DFT results

[DFT-r2SCAN] La₄Bi₂O₉ (P1): maximum Pockels coefficient r_max = 9.62 pm/V, maximum n³r = 81.7 pm/V, largest n³r divided by the dielectric constant along the field = 4.19 pm/V
[DFT-r2SCAN] NaNiIO₆ (P312): maximum Pockels coefficient r_max = 0.93 pm/V, maximum n³r = 13.3 pm/V, largest n³r divided by the dielectric constant along the field = 1.28 pm/V
[DFT-r2SCAN] LaF3 (P63cm): maximum Pockels coefficient r_max = 0.56 pm/V, maximum n³r = 2.55 pm/V, largest n³r divided by the dielectric constant along the field = 0.18 pm/V
[DFT-r2SCAN] BaAl2O4 (Ama2): maximum Pockels coefficient r_max = 0.76 pm/V, maximum n³r = 3.66 pm/V, largest n³r divided by the dielectric constant along the field = 0.41 pm/V
[r2SCAN and r2SCAN+rVV10] MgCdTe₂ (P3m1): maximum Pockels coefficient r_max = 3.20 pm/V, maximum n³r = 47.2 pm/V, largest n³r divided by the dielectric constant along the field = 5.53 pm/V
[r2SCAN and r2SCAN+rVV10] AgCd₂GaTe₄ (I4̄2m): maximum Pockels coefficient r_max = 7.20 pm/V, maximum n³r = 179 pm/V, largest n³r divided by the dielectric constant along the field = 16.0 pm/V